DFT results

[DFT-r2SCAN] LiEuCu2F8 (I422): energy above hull = 31 meV/atom, cohesive energy = 4.30 eV/atom, density = 5.06 g/cm³